Calculated properties

Sc4Ru2PdCu in R-3m / DFT-r2SCAN / R at λ = 450 nm 43 % / R at λ = 550 nm 43 % / R at λ = 633 nm 54 % / R at λ = 650 nm 56 %
VW3Cr4 in P4/mmm / DFT-r2SCAN / R at λ = 450 nm 58 % / R at λ = 550 nm 59 % / R at λ = 633 nm 61 % / R at λ = 650 nm 61 %
MoRuRhPt in Pmmm / DFT-r2SCAN / R at λ = 450 nm 71 % / R at λ = 550 nm 69 % / R at λ = 633 nm 69 % / R at λ = 650 nm 69 %
Sc3Au4In in P4/mmm / DFT-r2SCAN / R at λ = 450 nm 40 % / R at λ = 550 nm 43 % / R at λ = 633 nm 49 % / R at λ = 650 nm 50 %